DFT results

## ZrAlBO5 (space group C2/c)
GGA-PBE results
unit-cell volume: 295.4 Å³
number of atoms in the cell: 32

## GaNaGeSe4 (space group I-4)
SCAN results
unit-cell volume: 390.7 Å³
number of formula units Z: 2

## Ti5Te4 (space group I4/m)
MACE-MPA-0 (machine-learned potential) results
unit-cell volume (18 atoms): 437.2 Å³

## Al4SeS3Cl4 (space group P1)
r²SCAN+D3(BJ) results
unit-cell volume (12 atoms): 292.8 Å³